At the SevenNet-l3i5 (machine-learned potential) level, PtNiO2 (R-3m) (remark: not the ground state) shows a unit-cell volume (hexagonal axes, 12 atoms) of 135.1 Å³.
According to r²SCAN, tetragonal lanthanum dicarbide (I4/mmm) has a unit-cell volume (Z = 2) of 102.7 Å³ and a volume per atom of 17.11 Å³.
At the HSE level, lithium hexafluorogermanate (Li2GeF6) (R3) shows a cell volume V (hexagonal axes, Z = 3) of 295.5 Å³ and a volume per atom of 10.94 Å³.
According to DFT-LDA, antiperovskite Ca3SnO (Pm-3m) has a unit-cell volume of 104.7 Å³ and a number of formula units Z of 1.
According to DFT-LDA, Ti2GaN (R-3m) has a volume of the unit cell (hexagonal axes, 12 atoms) of 149.3 Å³.
According to r²SCAN, Mn2CoGaC (P4/mmm) has a unit cell volume (Z = 1) of 58.95 Å³ and a volume per atom of 11.79 Å³.
At the GGA-PBEsol level, Rb3KSn2I12 (P1) shows a conventional cell volume of 739.3 Å³, a number of formula units Z of 1 and a volume per atom of 41.07 Å³.
According to r²SCAN, Hf3GeO8 (P4/mmm) has a volume of the conventional unit cell (Z = 1) of 124.9 Å³.
According to r²SCAN+rVV10, magnesium pyrovanadate (Mg2V2O7) (P-3) has a unit-cell volume (22 atoms) of 238.5 Å³.
At the r²SCAN+U level, CuNiPdO4 (Imma) shows a cell volume of 296.2 Å³, a number of atoms in the cell of 28 and a volume per atom of 10.58 Å³.
At the SevenNet-l3i5 (machine-learned potential) level, GaHfZr2N4 (P2/m) shows a conventional cell volume (Z = 1) of 94.04 Å³.
According to MACE-MPA-0 (machine-learned potential), tungsten(VI) oxide (WO3) (P4/nmm) has a unit cell volume (8 atoms) of 115.7 Å³ and a volume per atom of 14.46 Å³.